With r2SCAN+rVV10, we obtain for Li5AsSe4Cl2 (Amm2, no. 38) a volume of the conventional unit cell of 497.8 Å³, a number of atoms in the cell of 24 and a volume per atom of 20.74 Å³.

With MACE-MPA-0 (machine-learned potential), we obtain for TaMnGa (I4mm, no. 107) (remark: doubtful: it relaxed to a cell whose proportions differ from the given one's by over 8%) a unit cell volume (Z = 2) of 86.54 Å³.

Calculations on InLaTe2 (R3m, no. 160) with r2SCAN yield a volume of the conventional unit cell (hexagonal axes) of 458.5 Å³, a number of atoms in the cell of 12 and a volume per atom of 38.21 Å³.

With SevenNet-l3i5 (machine-learned potential), we obtain for In2GaAl2P5 (I-4m2) a unit cell volume of 459.2 Å³ and a number of atoms in the cell of 20.

With HSE06, we obtain for UO3 (P212121) a volume of the conventional unit cell of 220.0 Å³, a number of atoms in the cell of 16 and a volume per atom of 13.75 Å³.

With MACE-MPA-0 (machine-learned potential), we obtain for Lu2TaNbO8 (P2, no. 3) a unit-cell volume of 145.2 Å³ and a number of atoms in the cell of 12.

Calculations on K2Mn6O13 (C2/m) with PBE+U yield a unit cell volume (Z = 2) of 520.4 Å³.

Calculations on L10 iron platinum with LDA yield a cell volume (Z = 1) of 25.97 Å³.

Calculations on barium hydride (BaH2) (Fm-3m, no. 225) with PBE yield a unit cell volume of 256.1 Å³ and a number of formula units Z of 4.

With r2SCAN, we obtain for LuZrMnB6 (P6mm, no. 183) a cell volume (9 atoms) of 87.21 Å³.

Calculations on hexagonal nickel nitride with PBEsol yield a cell volume of 75.88 Å³, a number of formula units Z of 2 and a volume per atom of 9.485 Å³.

With PBE, we obtain for KScCd2F8 (Cm, no. 8) a cell volume V (24 atoms) of 467.6 Å³ and a volume per atom of 19.48 Å³.